With r²SCAN, we obtain for Cu2ZnAsS4 in I-42m, #121 a number of electrons in occupied 4p states per As atom of 2.6, a number of electrons in occupied 3p states per S atom of 4.8 and a barycentre of the filled part of the S 3p band referenced to the Fermi energy of -4.27 eV.

Calculations on lead zirconate (PbZrO3) in Imma, #74 with GGA-PBEsol yield a calculated minimum direct energy gap of 2.172 eV.

Calculations on Na3H2F in P-3m1 with r²SCAN yield an energy above hull (E_hull) of 5 meV atom⁻¹, an E_coh per atom of 2.63 eV atom⁻¹ and a crystal density of 1.90 g/cm3.

Calculations on neodymium tantalate (NdTaO4) in Cmc2_1, #36 with r2SCANh yield a ΔH_f of -3.48 eV atom⁻¹.

With r²SCAN, we obtain for Na5GdMo4O16 in I4_1/a, #88 a Na-projected mean phonon frequency of 182 cm⁻¹, a Gd-projected mean phonon frequency of 131 cm⁻¹, a Mo-projected mean phonon frequency of 289 cm⁻¹ and an O-projected mean phonon frequency of 435 cm⁻¹.

With r²SCAN, we obtain for InPF6 in R-3m, #166 a bulk/shear modulus ratio of 2.74, a P-wave velocity V_P of 2.69 km/s, a S-wave velocity V_S of 1.33 km/s, a mean acoustic wave velocity of 1.50 km/s, a T_Debye of 181 K and a κ_ph,min of 0.49 W/m-K.

With r²SCAN, we obtain for the (021) surface of BaY2F8 in C2/m a surface energy σ of 0.67 J/m2.

With r²SCAN, we obtain for Mn2Hf3S8 in C2/m an average Bader charge of Mn of 1.30 e, an average Bader charge of Hf of 2.25 e and an average Bader charge of S of -1.17 e.

With r²SCAN, we obtain for AgZn2 in Cmcm a 450 nm reflectance of 67 %, a 550 nm reflectance of 60 %, a 633 nm reflectance of 61 % and a 650 nm reflectance of 67 %.

Calculations on MgPd2Ga2 in P4/mbm, #127 with r²SCAN yield a volume per atom of 15.8 Å³ per atom.

Calculations on Ba2YbInSe5 in Cmc21 with r2SCAN+rVV10 yield an average volume of barium atoms by Bader partitioning of 26.9 Å³, an average volume of ytterbium atoms by Bader partitioning of 15.7 Å³, an average volume of indium atoms by Bader partitioning of 19.9 Å³ and an average volume of selenium atoms by Bader partitioning of 35.1 Å³.

With r2SCAN+rVV10, we obtain for Bi2Ge3S6 in R3m, #160 a real part of the dielectric function at 633 nm of 16 and an ε″(633 nm) of 15.